HSE06+BSE gives YNbO4 (P2/c) an E_b (lowest direct exciton) of 1.083 eV, a lowest bright exciton energy of 4.776 eV and a BSE refractive index at 589 nm of 2.240.